DFT results

r2SCAN+rVV10 run on trigonal MoAu2Pd2Te5 (P312) finished: magnetic moment per formula unit = 0.00 μB
r2SCAN meta-GGA run on delta′-SrSiO3 finished: total spin moment per formula unit = 0.00 μB
DFT (PBEsol) run on trigonal MnCdTe2 (P-3m1) (remark: another spin order may be lower) finished: total magnetic moment = 4.52 μB per formula unit
HSE06 hybrid DFT run on spinel Al2CdS4 finished: magnetic moment = 0.00 μB per formula unit
SCAN run on tetragonal Cu5MnSb (P4/mmm) (remark: another spin order may be lower) finished: magnetic moment = 4.26 μB per formula unit
r2SCAN+rVV10 run on trigonal Ir8Cu4Te15 (P3m1) finished: magnetic moment = 0.00 μB/formula unit
BEEF-vdW run on Hf4V (C2/m) (remark: another spin order may be lower) finished: total spin moment = 1.82 μB/formula unit
r2SCAN meta-GGA run on hexagonal CrTiC2 (P6_3/mmc) finished: total magnetic moment per formula unit = 0.00 Bohr magnetons
r2SCAN meta-GGA run on monoclinic GaPdBa2 (P2_1/m) finished: magnetic moment = 0.00 μB/formula unit
r2SCAN meta-GGA run on trigonal Dy6Ge2SiS14 (P3) (remark: 4f moments left out) finished: magnetic moment = 0.00 μB/formula unit
r2SCAN+D4 run on tetragonal Cr5Ge3 (I4/mcm) (remark: in its own antiferromagnetic order) finished: magnetic moment = 0.00 μB/formula unit
r2SCAN meta-GGA run on tetragonal CdFe5O8 (I-4m2) (remark: another spin order may be lower) finished: total magnetic moment per formula unit = 4.21 μB